DFT results

Crystal & Space group & System & Functional & Remark & Result & observed \\
\hline
orthorhombic RbKC2 & Pmm2 & - & PBEsol & - & mean atomic volume 25 Å³/atom & - \\
orthorhombic Mg2SnS4 & Pnma & - & r2SCAN & - & r.m.s. amplitude of vibration of magnesium parallel to the a axis at 298 K 0.113 Å; root mean square displacement (RMSD) of Mg along the crystallographic b axis at 298 K 0.114 Å; square root of the c-axis mean-square displacement (MSD) of Mg at 298 K 0.107 Å; r.m.s. amplitude of vibration of tin parallel to the a axis at 298 K 0.099 Å; root mean square displacement (RMSD) of Sn along the crystallographic b axis at 298 K 0.099 Å; square root of the c-axis mean-square displacement (MSD) of Sn at 298 K 0.079 Å & - \\
FePd4In5 & P4/mmm & - & SevenNet-l3i5 (machine-learned potential) & - & Hill shear modulus 10.56 GPa; Young's modulus (Voigt–Reuss–Hill average) 30.72 GPa; elastic modulus C11 116.3 GPa; elastic modulus C12 114.8 GPa; elastic modulus C13 111.0 GPa; elastic modulus C33 115.3 GPa & - \\
rhombohedral GeSi8C & R3m & ε_biax = +1.5% in the (10-10) plane & TM & - & calculated E_gap 0.0 eV & - \\
orthorhombic FeCoB & Ima2 & - & r2SCAN & - & mean atomic volume 9 Å³/atom & - \\
SmRh3C & Pm-3m & - & r2SCAN & - & real part of the dielectric function at 633 nm 16; dielectric loss factor ε″ at 633 nm wavelength 20 & - \\
ScSn & I41/amd & - & r2SCAN & - & N(E_F) with SOC 0.27 per eV per atom & - \\
Hf6AlN & R-3 & - & r2SCAN & - & N(E_F) 0.76 per eV per atom & - \\
tetragonal Y2ScGa2 & P4/mbm & - & r2SCAN & - & ε_2^inter(0.5 eV) 45; ε_2^inter(0.75 eV) 36; ε_2^inter(1 eV) 46; ε_2^inter(1.25 eV) 38; ε_2^inter(1.5 eV) 25; ε_2^inter(2 eV) 10 & - \\
trigonal CoCuSn2 (10-10) & P-3m1 & 10.3 Å thick & r2SCAN & - & N(E) within ~0.2 eV of E_F 0.700 states/eV per atom & - \\
tetragonal TeO2(101)/tetragonal LaOF(001) heterointerface & - & - & r2SCAN+rVV10 with HSE06 band edges & - & VBM of TeO2 relative to LaOF 0.0368 eV; CBM of TeO2 relative to LaOF -2.23 eV & - \\
AgMg2InTe4 & I-42m & at 300 K & r2SCAN+rVV10 & - & κ_L ∥ a (within one 100 nm grain) 1.5 W/m-K; κ_L along b in a single 100 nm grain 1.5 W/m-K; single-grain lattice thermal conductivity κ_l (c axis, 100 nm grain) 1.3 W/m-K & - \\
orthorhombic ScSbS2F2 & Pmn21 & - & HSE06+D3(BJ) & - & lowest optical phonon frequency at Γ (imaginary shown as negative) 35.53 1/cm & - \\
27R-carborundum & - & - & HSE06 & - & calculated direct band gap 4.20 eV; calculated energy gap including spin-orbit interaction 2.91 eV & SiC (3C, F-43m): smallest direct gap = 6.0 eV (298 K); SiC (phase not stated): band gap = 3.26 eV \\
cubic Cs2TlWF6 & Fm-3m & - & r2SCAN+U & - & effective mass of electrons 0.65 m_e & - \\
tetragonal SrCaSe6 & P-4 & - & TASK & - & directionally averaged hole effective mass (harmonic mean) 1.214 m_e & - \\
rhombohedral Rb4CeDy3S8 & R-3m & - & r2SCAN+rVV10 & - & Ce local moment (Dy 4f moments not included) 0.99 Bohr magnetons & - \\
YCr6P4 & P-6m2 & - & r2SCAN & - & main component V_zz of the EFG tensor at Y -3.08 ×10²¹ V/m²; EFG asymmetry parameter η at the Y site 0.15 & - \\
orthorhombic ErSCl & Pmmn & - & r2SCAN+rVV10 & - & avg. on-site spring constant k of Er 153 N/m; avg. on-site spring constant k of S 125 N/m; avg. on-site spring constant k of Cl 71 N/m & - \\
monoclinic Sn2TeS3 & C2/m & Mn replacing Sn, 4i, frac. coords. 0.25 0 0.5, growth conditions minimizing the defect's E_form & r2SCAN+rVV10 with HSE06 band edges & - & defect formation energy at the valence band maximum (q = -1) 1.41 eV & - \\
monoclinic Rb2Zn(CO3)2 & C2/m & - & r2SCAN & - & E_above_hull 37 meV per atom; cohesive energy 4.91 eV/atom; ρ_calc 3.50 g/cm^3 & - \\
NbC on InAlAs2(110) & - & - & r2SCAN & - & interface energy per unit area 0.79 J/m^2 & - \\
YCd3 & Cmcm & - & r2SCAN & - & ε_2^inter(3 eV) 11; ε_2^inter(5 eV) 6.9 & - \\
orthorhombic Fe6RhPd & Cmmm & - & r2SCAN & - & μ_Rh 1.00 Bohr magnetons; μ_Pd 0.53 Bohr magnetons & - \\
cubic BAs & F-43m & C on As's site next to a vacancy of As & HSE06 & C_As–v_As(0) can rearrange into a lower defect; v_As(+1) can rearrange into a lower defect & binding energy E_b (energy cost of separating the pair) for C(As)^{-} + Va(As)^{+} ⇌ (C(As)–Va(As))^{0} 0.92 eV & - \\
LiMo3O8 & C2/m & - & r2SCAN+U & - & E_above_hull 30 meV per atom; ρ_calc 4.26 g/cm^3 & - \\
monoclinic La2SnTe4 & C2/m & - & HSE06 & - & calculated E_gap 1.1 eV & - \\
hexagonal CaPtAl (10-10) & P-62m & 17.8 Å thick & vdW-DF-C09 & doubtful: it includes the strain energy of another functional's geometry & specific surface energy 1.4 J/m^2 & - \\
monoclinic ZrTaV2GeSi & Pm & periodic 2/2 multilayer & SevenNet-0 (machine-learned potential) & - & Hill shear modulus 37.71 GPa; Young's modulus (Voigt–Reuss–Hill average) 105.4 GPa; Poisson's ratio ν_H in the Hill approximation 0.397; longitudinal wave speed c_L in a polycrystal 5.175 km/s; polycrystalline transverse sound velocity 2.136 km/s; Debye temperature (elastic) 286.2 K & - \\
monoclinic Ni6AuZn5 & P2/m & - & r2SCAN & - & N(E_F) 0.34 per eV per atom & - \\
amorphous aluminum silicon oxynitride (Al0.54Si0.46O1.603N0.084) & - & - & HSE06 & a learned potential made the glass & calculated E_g including tail states 4.972 eV & - \\
FeCoSi & Pnma & - & r2SCAN+DMFT at 600 K with a fixed double counting & - & magnetic-ion share of the DMFT DOS at the gap edge where that share is smaller (0 if gapless or if a wide band sets the gap) 0.00 %; DMFT average long-lived local moment per Fe atom 0.75 Bohr magnetons & - \\